Simulation summary

compound; symmetry; theory; remark; ΔEf [eV atom⁻¹]; experimental value
Au1 Ge1 Rh1 S4; Imma; WC; doubtful: it includes the strain energy of another functional's geometry; -0.42; -
beta-Ge3N4; P63/m; revTPSS; -; -0.04; Ge3N4 (phase not stated): formation enthalpy = -65.27 kJ/mol (298 K)